Simulation summary

[MACE-MPA-0 (machine-learned potential)] CsKCuBrCl6 in P42/mmc: unit cell volume (20 atoms) = 640.2 Å³
[PET-MAD-S 1.6 (machine-learned potential)] In2C3N6 in R-3c, #167: unit cell volume (hexagonal axes) = 919.1 Å³, number of formula units Z = 6
[r2SCAN+U] VNbCrO6 in P-421m, #113: unit cell volume = 189.4 Å³, number of atoms in the cell = 18
[DFT-r2SCAN] Cu3PtY2Ge4 in P-4m2, #115: unit cell volume (Z = 1) = 171.8 Å³